Simulation summary

1. CsTmO2 (space group R-3m): r2SCAN meta-GGA (remark: 4f moments left out) total spin moment per formula unit 0.00 μB
2. CaMnBr6 (space group C2): TASK (remark: another spin order may be lower) total magnetic moment per formula unit 3.00 μB
3. orthorhombic Sc₅Rh₂In₄ (space group Pbam, no. 55): r2SCAN meta-GGA total magnetic moment 0.00 μB per formula unit
4. trigonal SrRuFeO₆ (space group P312, no. 149): HSE06 hybrid DFT (remark: other calculations of this phase find no net moment) magnetic moment 6.00 μB per formula unit
5. monoclinic UCu₂P₂O₁₀ (space group C2/m, no. 12): PBEsol+U+D3(BJ) net moment per formula unit 0.00 μB
6. tetragonal VAu₃ (space group I4/mmm, no. 139): DFT-LDA (remark: not the ground state) magnetic moment 2.14 μB per formula unit
7. tetragonal Zn₅CN₂ (space group I-4m2, no. 119): r2SCAN+rVV10 magnetic moment per formula unit 0.00 μB
8. orthorhombic Y₂Te (space group Pnma, no. 62): r2SCAN+rVV10 total spin moment per formula unit 0.23 μB
9. monoclinic TlSi₂P₂ (space group C2/m, no. 12): r2SCAN+rVV10 total spin moment per formula unit 0.00 μB
10. rhombohedral SnNb₂(CP₃O₁₂)(PO₄)₃ (space group R3, no. 146): r2SCANh net moment 0.00 μB/formula unit
11. orthorhombic PrRhCd₂ (space group Cmcm, no. 63): r2SCAN meta-GGA (remark: 4f moments left out) total spin moment 0.00 μB/formula unit
12. tetragonal NdInOS (space group P4/nmm, no. 129): DFT (PBEsol) (remark: another spin order may be lower) net moment per formula unit 2.80 μB
13. orthorhombic UCrB₄ (space group Pbam, no. 55): r2SCAN meta-GGA net magnetic moment 0.00 μB/formula unit
14. tetragonal VAu (space group P4/nmm, no. 129): DFT-LDA net magnetic moment 0.33 μB per formula unit
15. orthorhombic VMo (space group Cmmm, no. 65): r2SCAN meta-GGA net magnetic moment per f.u. 0.00 μB
16. orthorhombic Nb₃Co₄B₇ (space group Cmcm, no. 63): r2SCAN+rVV10 (remark: the magnetic order is undecided) net moment per formula unit 1.29 μB
17. orthorhombic SrTi₃Au₅ (space group Cmcm, no. 63): r2SCAN meta-GGA magnetic moment per formula unit 0.00 μB
18. monoclinic Cr₃FeRh₆ (space group P2₁/m, no. 11): r2SCAN meta-GGA net magnetic moment per f.u. 0.00 μB
19. rhombohedral K₄BeP₂ (space group R-3m, no. 166): HSE06 hybrid DFT total spin moment per formula unit 0.00 μB
20. chalcopyrite LiGaTe2 (space group I-42d): r2SCAN meta-GGA magnetic moment 0.00 μB per formula unit
21. hexagonal Ti₄₈Si₁₅Bi (space group P-6m2, no. 187): r2SCAN meta-GGA magnetic moment 0.00 μB per formula unit
22. Fe2CoPd (space group P4/mmm): DFT-LDA (remark: another spin order may be lower) net moment 7.33 μB/formula unit
23. monoclinic VPt₂Se₄Te₂ (space group C2/m, no. 12): rev-vdW-DF2 (remark: another spin order may be lower) magnetic moment 1.53 μB/formula unit
24. 2H-tungsten(IV) telluride (space group P6₃/mmc, no. 194): r2SCAN meta-GGA total spin moment 0.00 μB per formula unit